At the HSE06 level, a (011) slab of SrZr(PO₄)₂ (P1̄, triclinic) (terminated by O (out of 3 O) over 2 O (out of 3 O) and O, from the bulk band edges) shows a surface ionization potential of 9.10 eV. According to r2SCAN, ZrTiBi (Cmcm, orthorhombic) has an unscreened Drude plasma energy of 2.59 eV, a smallest principal value of unscreened ħω_p of 2.11 eV, a lowest plasmon energy of 17.15 eV, an αs (opaque sample) of 46 %, a visible light transmission (VLT) through a 10 nm film of 24 % and a spectral width of the hyperbolic regime of 0.00 eV. According to r2SCAN, Au₂AgGe (Fm3̄m, cubic) has a per-atom electron population of the occupied Au(5d) states of 9.7, a mean energy of the filled gold 5d states measured from the Fermi level of -4.66 eV, a per-atom electron population of the occupied Ag(4d) states of 9.8, a mean energy of the filled silver 4d states measured from the Fermi level of -4.82 eV, a per-atom electron population of the occupied Ge(4s) states of 1.8 and a mean energy of the filled germanium 4s states measured from the Fermi level of -8.00 eV. At the r2SCAN+U level, Sr₂Cu₂TeO₆Br₂ (P2₁/c, monoclinic) shows an electric field gradient (EFG) Vzz at strontium nuclei of 4.10 ×10²¹ V/m², an EFG asymmetry parameter η at the Sr site of 0.81, a magnitude of the Sr quadrupole coupling constant of 30.3 MHz, a highest ν_NQR(Sr) of 4.76 MHz, an electric field gradient (EFG) Vzz at copper nuclei of -14.8 ×10²¹ V/m² and an EFG asymmetry parameter η at the Cu site of 0.14.